First-principles data

HfTiCN in R3m, no. 160
functional: Eliashberg theory (on r²SCAN's linear response, with PBEsol's spin-orbit correction)
electronic heat capacity coefficient calculated with r2SCAN, after any correction for spin-orbit interaction: 4.26 mJ/(mol K²)
T_c (anisotropic Eliashberg, r2SCAN, any SOC correction included): 2.4 K
electron-phonon coupling constant λ: 0.48
isotropic Migdal–Eliashberg critical temperature: 2.1 K
relative width of the superconducting gap distribution on the Fermi surface in r2SCAN, with any spin-orbit coupling correction: 48 %
clean-limit London penetration depth: 39 nm

AlTi3N4 in Pm-3m, no. 221
functional: r²SCAN with the coupling to phonons
electronic heat capacity coefficient calculated with r2SCAN, after any correction for spin-orbit interaction: 12.12 mJ/(mol K²)

HfAl4C4 in P-3m1, no. 164
functional: Eliashberg theory (on r²SCAN's linear response, with PBEsol's spin-orbit correction)
electronic heat capacity coefficient calculated with r2SCAN, after any correction for spin-orbit interaction: 2.32 mJ/(mol K²)
T_c (anisotropic Eliashberg, r2SCAN, any SOC correction included): 0.1 K
electron-phonon coupling constant λ: 0.26
isotropic Migdal–Eliashberg critical temperature: 0.0 K
electron–phonon coupling constant times mean square phonon energy (r2SCAN, including any spin–orbit correction): 585 meV²
α²F-weighted log-average phonon energy from r2SCAN, including any correction for SOC: 33.3 meV

Ti3GaC2 MAX phase
functional: r²SCAN with the coupling to phonons
electronic heat capacity coefficient calculated with r2SCAN, after any correction for spin-orbit interaction: 4.83 mJ/(mol K²)

ZnSc6S4 in C2/m, no. 12, spin-orbit: if heavy
functional: r²SCAN with the coupling to phonons
electronic heat capacity coefficient calculated with r2SCAN, after any correction for spin-orbit interaction: 15.03 mJ/(mol K²)

Sc5Zr3N8 in R-3m, no. 166
functional: r²SCAN with the coupling to phonons
electronic heat capacity coefficient calculated with r2SCAN, after any correction for spin-orbit interaction: 10.08 mJ/(mol K²)

1T-SiTe2
functional: Eliashberg theory (on r²SCAN's linear response, with PBEsol's spin-orbit correction)
electronic heat capacity coefficient calculated with r2SCAN, after any correction for spin-orbit interaction: 6.17 mJ/(mol K²)
T_c (anisotropic Eliashberg, r2SCAN, any SOC correction included): 4.3 K
electron-phonon coupling constant λ: 0.79
superconducting critical temperature T_c (isotropic Migdal–Eliashberg, r2SCAN, with any spin–orbit coupling correction): 3.9 K
relative width of the superconducting gap distribution on the Fermi surface in r2SCAN, with any spin-orbit coupling correction: 26 %
intrinsic London penetration depth from r²SCAN, with any correction for spin-orbit coupling: 84 nm

In3O in P-3m1
functional: r²SCAN with the coupling to phonons
electronic heat capacity coefficient calculated with r2SCAN, after any correction for spin-orbit interaction: 4.51 mJ/(mol K²)

Hf3AlN in Cmcm, no. 63
functional: Eliashberg theory (on r²SCAN's linear response, with PBEsol's spin-orbit correction)
electronic heat capacity coefficient calculated with r2SCAN, after any correction for spin-orbit interaction: 7.91 mJ/(mol K²)
T_c (anisotropic Eliashberg, r2SCAN, any SOC correction included): 0.3 K
electron-phonon coupling constant λ: 0.39
isotropic Migdal–Eliashberg critical temperature: 0.3 K
intrinsic London penetration depth from r²SCAN, with any correction for spin-orbit coupling: 61 nm
r2SCAN superconducting coherence length in the clean limit, including any spin-orbit correction: 1537 nm

Sc2TiN3 in Immm
functional: r²SCAN with the coupling to phonons
electronic heat capacity coefficient calculated with r2SCAN, after any correction for spin-orbit interaction: 4.79 mJ/(mol K²)

TaNb5InSb in P4mm, no. 99
functional: Eliashberg theory (on r²SCAN's linear response, with PBEsol's spin-orbit correction)
electronic heat capacity coefficient calculated with r2SCAN, after any correction for spin-orbit interaction: 21.53 mJ/(mol K²)
T_c (anisotropic Eliashberg, r2SCAN, any SOC correction included): 1.5 K
electron-phonon coupling constant λ: 0.50
isotropic Migdal–Eliashberg critical temperature: 1.2 K
relative width of the superconducting gap distribution on the Fermi surface in r2SCAN, with any spin-orbit coupling correction: 66 %
intrinsic London penetration depth from r²SCAN, with any correction for spin-orbit coupling: 68 nm

Er2NiS in R-3m, no. 166, spin-orbit: if heavy
functional: r²SCAN with the coupling to phonons
electronic heat capacity coefficient calculated with r2SCAN, after any correction for spin-orbit interaction: 11.26 mJ/(mol K²)